Simulation summary

Cd on top of InGaAs$_2$(001) | r²SCAN with HSE06 band edges (remark: this method failed a lab check: a barrier's change between two contacts on one III–V crystal; this method failed a lab check: a barrier's change between two nitrides or other such compounds on Si or Ge) | n-SBH 0.20 eV | p-SBH 0.31 eV
NiAs(10-10)/HfO$_2$(011) (Pbca) Schottky contact | r²SCAN+rVV10 with HSE06 band edges (remark: this method failed a lab check: a barrier's change between two metals on one substrate) | n-SBH 2.42 eV | p-SBH 3.58 eV
Ta(110)/SiGe(110) Schottky contact | r²SCAN+rVV10 with HSE06 band edges (remark: this method failed a lab check: a barrier's change between two metals on one substrate) | n-SBH 0.657 eV | p-SBH 0.351 eV
Pd(111)/sinoite-structured Si$_2$N$_2$O(110) | r²SCAN+rVV10 with HSE06 band edges | n-SBH 4.50 eV